DFT results

formula; space group; case; method; remark; result
Rh2RuIrSe8; P2/m; -; r2SCAN; -; "electrons per atom (filled shells, Rh 4d) 8.1; band centre from the Fermi level (filled shells, Rh 4d) -3.40 eV; electrons per atom (filled shells, Ru 4d) 7.1; band centre from the Fermi level (filled shells, Ru 4d) -2.96 eV; electrons per atom (filled shells, Ir 5d) 7.7; band centre from the Fermi level (filled shells, Ir 5d) -3.84 eV"
ordered CdTe0.25Se0.25S0.5; I-42m; electrons as charge carriers; HSE06 with spin–orbit coupling; -; "Seebeck coefficient at 900 K (doping 1e+18 per cm³) -388 μV/K; Seebeck coefficient at 900 K (doping 1e+19 per cm³) -201 μV/K; Seebeck coefficient at 900 K (doping 1e+20 per cm³) -71 μV/K"
P3Cl; Cmc2_1; -; SevenNet-l3i5+D3(BJ) (machine-learned potential); doubtful: it relaxed to a cell whose proportions differ from the given one's by over 8%; energy of formation 0.10 eV per atom
La2O2(O2); C2/m; (11-1) surface, top layer O, then O and La; r2SCAN; -; surface energy 0.72 J/m²
AgHg2GaSe4; I-42m; Hg-site Tl, 1 out of 8; r2SCAN; -; "lattice constant a 6.114 Å; lattice constant c 11.81 Å; mean distance from the doped site to its 4 nearest neighbours 2.824 Å; change in volume per atom 1.372 %"
Li8CoN3; C2/m; -; HSE06; -; calculated least direct gap 1.48 eV
nickel metaphosphate; C2/c; -; r²SCAN+U; -; calculated band gap 4.74 eV
C6H4N3Cl; P-1; -; r²SCAN+rVV10 shifted to the HSE06 gap; -; "refractive index at 589 nm (nearly perpendicular to the ac plane) 1.58; refractive index at 589 nm (nearly perpendicular to the bc plane) 2.08; refractive index at 589 nm (at 7° from c) 2.30"
YGa2Sb; P4/mmm; -; r2SCAN; -; "absorption of a small sphere in water (400 to 700 nm) 11 μm²/μm³; absorption of a small sphere in water (700 to 1350 nm) 2.7 μm²/μm³"
MgZr7; Fm-3m; -; r2SCAN; -; "interband ε2 (0.5 eV) 91; interband ε2 (0.75 eV) 58; interband ε2 (1 eV) 35; interband ε2 (1.25 eV) 34; interband ε2 (1.5 eV) 31; interband ε2 (2 eV) 17"
Ca3CoN3; P6_3/m; -; r2SCAN; -; "mean Bader basin volume (Ca) 13.3 Å³; mean Bader basin volume (Co) 14.3 Å³; mean Bader basin volume (N) 18.7 Å³"
(10-11) Pd2NiGe4 surface; R-3m; 9.9 Å thick film; HISS; doubtful: it includes the strain energy of another functional's geometry; surface energy 0.84 J/m²
V3BrCl7; Cm; -; r²SCAN+U+rVV10; -; "hole mass (along b) 7.2 m_e; hole mass (at 3° from a) 9.2 m_e"
BaRh2AsP; I4mm; -; r2SCAN; -; "electrons per atom (filled shells, Ba 5p) 6.0; band centre from the Fermi level (filled shells, Ba 5p) -14.21 eV; electrons per atom (filled shells, Rh 4d) 8.3; band centre from the Fermi level (filled shells, Rh 4d) -3.61 eV; electrons per atom (filled shells, As 4s) 1.7; band centre from the Fermi level (filled shells, As 4s) -11.92 eV"
NbWS5; P2_1/m; -; PBEsol+DMFT; -; "largest lasting moment of a d shell in the paramagnet 0.097 μB; largest instantaneous moment of a d shell 1.656 μB; mass enhancement of the quasiparticles 1.072"
AuPd; Pmmn; -; LDA; doubtful: the average over energy may be far from the value at the Fermi level itself, and can even change the other way; "density of states within about 0.2 eV of the Fermi level 0.955 states/eV per atom; mean Fermi velocity 3.268 10⁵ m/s"
tetragonal lanthanum oxyfluoride; P4/nmm; absolute temperature 300 K; r2SCAN; -; "frequency below which heat is carried (50%) 77 cm-1; frequency below which heat is carried (90%) 304 cm-1"
La2MnRu2; Immm; -; r2SCAN; -; "quadrupole coupling size (Mn) 75.4 MHz; highest NQR line (Mn) 21.9 MHz; field gradient Vzz (Ru) -11.2 ×10²¹ V/m²; field gradient's asymmetry (Ru) 0.48; quadrupole coupling size (Ru) 125 MHz; highest NQR line (Ru) 36.0 MHz"
(11-1) SRO surface; P2_1/m; top layer O, then O; r2SCAN; -; "moment within spheres of topmost atoms (O) 0.08 μB; moment within spheres of topmost atoms (Ru) 0.49 μB"
(111) Heusler Co2FeGe surface; -; top layer a half layer of Ge, then Co; r2SCAN; -; "moment within spheres of topmost atoms (Co) 1.73 μB; moment within spheres of topmost atoms (Fe) 3.05 μB"
NdIrSi3; I4mm; -; r2SCAN; -; "electrons per atom (filled shells, Nd 5d) 2.3; band centre from the Fermi level (filled shells, Nd 5d) -3.44 eV; electrons per atom (filled shells, Ir 5d) 8.1; band centre from the Fermi level (filled shells, Ir 5d) -3.95 eV; electrons per atom (filled shells, Si 3p) 2.7; band centre from the Fermi level (filled shells, Si 3p) -4.26 eV"
vasilite (Pd16S7); -; dilute-limit Te incorporation; r2SCAN; "it replaces S; with a chemical potential of -0.89 eV for the replaced atom"; heat of solution from its element -0.42 eV
ScIn2VO6; R3; -; r²SCAN+U; -; "electrons per atom (filled shells, V 3d) 3.1; band centre from the valence band top (filled shells, V 3d) -2.09 eV; electrons per atom (filled shells, O 2p) 5.0; band centre from the valence band top (filled shells, O 2p) -3.76 eV"
KLiTlF5; C2/c; -; HSE06; -; "calculated least direct gap 5.24 eV; calculated band gap with spin-orbit coupling 5.22 eV; calculated least direct gap with spin-orbit coupling 5.22 eV"
TiCoIrSn; F-43m; -; r2SCAN; -; "nearest neighbours (Co–Sn) 2.70 Å; nearest neighbours (Ti–Co) 2.70 Å; nearest neighbours (Ti–Ir) 2.70 Å"
C11H16O8; P2_1; -; HSE06; -; calculated band gap 4.20 eV
SmNiB4; I4/mmm; -; r2SCAN; -; "mean Bader basin volume (Sm) 15.6 Å³; mean Bader basin volume (Ni) 11.4 Å³; mean Bader basin volume (B) 8.7 Å³"
BaAgP3O9; P2_12_12_1; -; r2SCAN; -; "largest longitudinal e 0.02 C/m²; largest longitudinal d 0.5 pC/N; largest shear d 4.2 pC/N; size of hydrostatic d 0.0 pC/N; largest longitudinal g 7.5 mV m/N; largest thickness coupling k2 0.0 %"
amorphous Si33.33O66.67; -; Si-site Zr, site-averaged; HSE06; "this method missed its lab check; a learned potential made the glass; HSE06 spreads holes too much in silica; only 1 of 6 sites gave a value"; "vertical level above valence band (charge 0 to -1) 8.28 eV; vertical level below conduction band (charge 0 to -1) -0.83 eV"
amorphous Si42.86N57.14 (at.%); -; Si-site Ce, site-averaged; HSE06; "this method missed its lab check in oxides; a learned potential made the glass; only 2 of 6 sites gave a value"; "vertical level above valence band (charge +1 to 0) 1.29 eV; vertical level below conduction band (charge +1 to 0) 2.86 eV"
SbTa on an a-SiO2 substrate; -; -; r²SCAN with HSE06 band edges; "a learned potential made the glass; doubtful"; hole barrier 4.83 eV
PrAlSi2; P-3m1; -; r2SCAN; -; "electrons per atom (filled shells, Pr 5d) 2.4; band centre from the Fermi level (filled shells, Pr 5d) -2.71 eV; electrons per atom (filled shells, Al 3p) 1.9; band centre from the Fermi level (filled shells, Al 3p) -4.92 eV; electrons per atom (filled shells, Si 3p) 3.0; band centre from the Fermi level (filled shells, Si 3p) -3.60 eV"